Q: What does r2SCAN+U give for CaCu2O3 (Cmmm)?
A: The principal EFG component Vzz at the Ca site is -0.92 ×10²¹ V/m², the asymmetry parameter of the electric field gradient at Ca is 0.70, the magnitude of the Ca quadrupole coupling constant is 0.904 MHz, the position of the highest-frequency peak in the calcium NQR spectrum is 0.184 MHz, the principal EFG component Vzz at the Cu site is -4.37 ×10²¹ V/m² and the asymmetry parameter of the electric field gradient at Cu is 0.41.

Task: estimate the DFT (r2SCAN) result for Zn3Ag9Sr (C2/m, #12).
Answer: principal EFG component Vzz at the Sr site 0.49 ×10²¹ V/m², asymmetry parameter of the electric field gradient at Sr 0.59, magnitude of the Sr quadrupole coupling constant 3.63 MHz and position of the highest-frequency peak in the strontium NQR spectrum 0.588 MHz